Simulation summary

Q: What does DFT (r2SCAN) give for HgLi2GeTe4 in I-42m, tetragonal?
A: The volume of the conventional unit cell is 499.0 Å³ and the number of atoms in the cell is 16.

Task: estimate the DFT (PBEsol) result for Al2CaSi2 in P-3m1, trigonal.
Answer: unit cell volume (5 atoms) 103.2 Å³

Task: estimate the vdW-DF-cx result for cubic ZrO2 in Fm-3m.
Answer: cell volume (Z = 4) 130.8 Å³

Task: estimate the DFT (r2SCAN) result for AlMo2 in P-3m1, trigonal.
Answer: volume of the conventional unit cell (3 atoms) 45.95 Å³ and volume per atom 15.32 Å³

Q: What does DFT (r2SCAN) give for Pt4IrSe4 in P21/c?
A: The unit cell volume (18 atoms) is 336.1 Å³.

Task: estimate the optB86b-vdW result for Ru2Sn3Pb in Fmm2.
Answer: unit-cell volume 483.7 Å³ and number of formula units Z 4

Q: What does r²SCAN-L give for LaN2 in Fm-3m, cubic?
A: The cell volume V (12 atoms) is 199.0 Å³ and the volume per atom is 16.58 Å³.

Task: estimate the DFT (r2SCAN) result for MgAgAs-type SnAuSc.
Answer: unit cell volume 270.4 Å³ and number of formula units Z 4

Task: estimate the hybrid DFT (HSE06) result for InAg2AsSe4 in Aem2, orthorhombic.
Answer: unit-cell volume 887.3 Å³ and number of atoms in the cell 32

Q: What does DFT (r2SCAN) give for LaSc5Ag4 in P4/mmm?
A: The unit cell volume is 221.3 Å³ and the number of formula units Z is 1.

Q: What does DFT (r2SCAN) give for AlGaMgSe2STe in P1, triclinic?
A: The cell volume is 185.0 Å³, the number of formula units Z is 1 and the volume per atom is 26.43 Å³.

Q: What does DFT (PBEsol) give for ordered CdS0.2Se0.8 in C2/m, monoclinic?
A: The unit cell volume (20 atoms) is 437.2 Å³.